Calculated properties

Li2CaGeO4 (I-42m) by RPBE => volume of the conventional unit cell (16 atoms) 188.6 Å³, volume per atom 11.79 Å³
MgSiO3 post-perovskite by rigid-ion Morse (force field) => cell volume V (Z = 4) 174.0 Å³
GdO (R3m) by CHGNet 0.3.0 (machine-learned potential) => unit-cell volume (hexagonal axes) 116.3 Å³, number of atoms in the cell 6
GeGa2Te4 (I-4m2, tetragonal) by PBEsol => conventional cell volume 371.6 Å³, number of atoms in the cell 14
CuHf2PS6 (R3, rhombohedral) by r2SCAN+rVV10 => volume of the unit cell (hexagonal axes) 621.9 Å³, number of formula units Z 3
TaFe3 (Fm-3m) by OFR2 => cell volume V 198.4 Å³, number of atoms in the cell 16
NiGe2F6 (Pa-3) by r2SCANh => volume of the unit cell 583.9 Å³, number of atoms in the cell 36
Au2Bi2PNCl2 (R3m) by vdW-DF-C09 => conventional cell volume (hexagonal axes) 552.3 Å³, number of formula units Z 3
Ti6Fe5Co (Cmmm, orthorhombic) by r2SCAN => cell volume V 309.4 Å³, number of atoms in the cell 24
zavaritskite (BiOF) by LDA => volume of the conventional unit cell (Z = 2) 84.80 Å³
ScZn2 (P6/mmm) by r2SCAN-L => unit cell volume 51.22 Å³, number of formula units Z 1
Li8Cu6Te7 (R3, rhombohedral) by r2SCAN+rVV10 => unit cell volume (hexagonal axes) 1188 Å³, number of formula units Z 3, volume per atom 18.86 Å³